Task: estimate the PBEsol result for Rb4ZnSb2 [R-3m].
Answer: conventional cell volume (hexagonal axes, Z = 3) 967.3 Å³

Task: estimate the MACE-MPA-0 (machine-learned potential) result for HfCrP [P-62m].
Answer: conventional cell volume (Z = 3) 128.4 Å³

Q: What does vdW-DF-cx give for Li2CuSb [Fm-3m]?
A: The conventional cell volume (Z = 4) is 249.9 Å³ and the volume per atom is 15.62 Å³.

Q: What does vdW-DF-cx give for KSO4 [P-1]?
A: The conventional cell volume (12 atoms) is 172.7 Å³ and the volume per atom is 14.39 Å³.

Q: What does HSE06 give for Mn2Li3Au3 [Pmmm] (remark: not the ground state)?
A: The conventional cell volume (8 atoms) is 132.5 Å³ and the volume per atom is 16.56 Å³.

Q: What does r2SCAN give for BiMoO4 [C2/c]?
A: The conventional cell volume (24 atoms) is 324.0 Å³.

Task: estimate the optB86b-vdW result for tin(II) iodide (SnI2) [C2/m].
Answer: conventional cell volume 741.1 Å³ and number of atoms in the cell 18

Q: What does SCAN give for NiAu2 [Cmcm]?
A: The conventional cell volume is 177.6 Å³ and the number of atoms in the cell is 12.

Q: What does vdW-DF3-opt1 give for yttrium scandate (YScO3) [Imma]?
A: The conventional cell volume (20 atoms) is 247.3 Å³.

Task: estimate the PBE+U result for BaEuSi4As4 [P4_2mc].
Answer: conventional cell volume 500.0 Å³, number of formula units Z 2 and volume per atom 25.00 Å³

Task: estimate the HSEsol result for TiTaWMo [Pmmm].
Answer: conventional cell volume 63.51 Å³ and number of formula units Z 1

Task: estimate the r2SCAN result for Y3Pt4Sn4 [Immm].
Answer: conventional cell volume (Z = 2) 483.8 Å³

Q: What does Stillinger-Weber (force field) give for Cd3ZnSTe3 [R3m]?
A: The conventional cell volume (hexagonal axes) is 722.8 Å³ and the number of formula units Z is 3.

Q: What does LDA give for Ga2AsSb [Cm]?
A: The conventional cell volume is 398.4 Å³ and the number of formula units Z is 4.

Q: What does r2SCAN0 give for monoclinic lithium zirconate?
A: The conventional cell volume (Z = 4) is 239.0 Å³.

Task: estimate the MS2 result for lanthanum copper oxyselenide (LaCuOSe) [P4/nmm].
Answer: conventional cell volume (8 atoms) 141.4 Å³

Task: estimate the r2SCAN+U result for Ca3V2Si4O14 [C2/c].
Answer: conventional cell volume (Z = 4) 1082 Å³

Q: What does PBEsol give for K4CdZnSn2 [Cm]?
A: The conventional cell volume is 1703 Å³, the number of formula units Z is 6 and the volume per atom is 35.47 Å³.

Q: What does PBEsol give for 4H-ZnS [P63mc]?
A: The conventional cell volume is 153.6 Å³ and the number of formula units Z is 4.

Task: estimate the PBE result for Cs5Sr2As3 [I4/mmm].
Answer: conventional cell volume 867.6 Å³ and number of formula units Z 2

Q: What does MACE-MPA-0 (machine-learned potential) give for Ti2Ta2Ru2Co3Ni3 [P1]?
A: The conventional cell volume (12 atoms) is 160.8 Å³ and the volume per atom is 13.40 Å³.

Task: estimate the r2SCAN+rVV10 result for LiHoS2 [Fd-3m].
Answer: conventional cell volume (64 atoms) 1278 Å³

Q: What does PBEsol give for NdCuP2 [I-4m2]?
A: The conventional cell volume (Z = 2) is 141.9 Å³.

Q: What does PBEsol give for Nb5Mo3 [P4/mmm]?
A: The conventional cell volume (8 atoms) is 132.3 Å³.